DFT results

1. PbY2O2 in I4/mmm, temperature: 1200: PET-MAD maximum minus minimum axial CTE (300–1200 K, uMLIP MD) 13.6 ×10⁻⁶ K⁻¹